{"compound": "Ca2MgAu3Zn4", "space_group": "No. 115", "method": "DFT (r2SCAN)", "imaginary part of the interband dielectric function at 3 eV": 5.2, "imaginary part of the interband dielectric function at 5 eV": 5.0}